Crystal; Space group; System; Method; Lattice thermal conductivity κL of an individual 100 nm crystallite along the a axis [W/(m K)]; Lattice contribution to the thermal conductivity along b within one grain of size 100 nm [W/(m K)]; Lattice thermal conductivity κL of an individual 100 nm crystallite along the c axis [W/(m K)]
scheelite-type europium vanadate; -; at T = 300 K; DFT (r2SCAN); 4.6; 4.6; 3.7
Mg₅CdS₆; C2/m, #12; at T = 300 K; DFT (r2SCAN); 3.1; 3.0; 3.2